Li11Ni13O32 (space group #155) by r2SCAN meta-GGA => conventional cell volume (hexagonal axes) 1519 Å³, number of atoms in the cell 168
Ti3Co2Ga (space group #123) by MACE-MPA-0 (machine-learned potential) => conventional cell volume 84.36 Å³, number of atoms in the cell 6
Rb2SeCl4IBr (space group #107) by PBEsol+D3(BJ)-ATM => conventional cell volume 516.1 Å³, number of formula units Z 2
Co6RhPd (space group #225) by r2SCAN meta-GGA => conventional cell volume 382.7 Å³, number of formula units Z 4, volume per atom 11.96 Å³
PbHf24Ge7O64 (space group #111) by r2SCAN meta-GGA => conventional cell volume (Z = 1) 1047 Å³
LuLi5F8 (space group #119) by SevenNet-l3i5 (machine-learned potential) => conventional cell volume (Z = 2) 281.5 Å³
PbGeP2 (space group #160) by MACE-MPA-0+D3(BJ) (machine-learned potential) => conventional cell volume (hexagonal axes, 12 atoms) 313.2 Å³, volume per atom 26.10 Å³
Ba5Ca (space group #123) by r2SCAN meta-GGA => conventional cell volume (Z = 1) 379.0 Å³
Cs3InP2 (space group #72) by r2SCAN meta-GGA => conventional cell volume (Z = 4) 920.7 Å³
AlBP2 (space group #26) by DFT (PBEsol) => conventional cell volume (8 atoms) 125.6 Å³
Ti5Ge4 (space group #193) by r2SCAN meta-GGA => conventional cell volume 282.2 Å³, number of atoms in the cell 18
Al4PAsSb2 (space group #8) by r2SCAN meta-GGA => conventional cell volume 406.8 Å³, number of atoms in the cell 16
V12ZnGe3 (space group #47) by r2SCAN meta-GGA => conventional cell volume 215.5 Å³, number of atoms in the cell 16
CsAgTiSe3 (space group Cmcm) by r²SCAN+rVV10 => conventional cell volume 630.5 Å³, number of atoms in the cell 24
Cu2CdSiTe4 (space group C2) by DFT (PBEsol) => conventional cell volume 438.9 Å³, number of formula units Z 2
SiGe7 (space group #115) by GFN1-xTB (tight binding) => conventional cell volume 192.3 Å³, number of formula units Z 1
AlGaNAs (space group #6) by DFT (PBEsol) => conventional cell volume 140.4 Å³, number of atoms in the cell 8
Hf3Zr3C4N2 (space group P321) by PET-MAD-S 1.6 (machine-learned potential) => conventional cell volume 149.6 Å³, number of atoms in the cell 12
Pt2AgAu (space group P2/m) by EAM (force field) => conventional cell volume (4 atoms) 62.27 Å³, volume per atom 15.57 Å³
TaNbW2Si8 (space group P-1) by DFT (PBEsol) => conventional cell volume 166.5 Å³, number of formula units Z 1
ZrRuIr6 (space group P4/mmm) by r2SCAN meta-GGA => conventional cell volume 118.6 Å³, number of formula units Z 1, volume per atom 14.82 Å³
Cd5Se4Te (space group #139) by TPSS => conventional cell volume 487.5 Å³, number of formula units Z 2, volume per atom 24.37 Å³
SmNi2Sb2 (space group #129) by r2SCAN meta-GGA => conventional cell volume (10 atoms) 194.9 Å³, volume per atom 19.49 Å³
CaMg4O5 (space group #12) by r2SCAN meta-GGA => conventional cell volume 204.8 Å³, number of atoms in the cell 20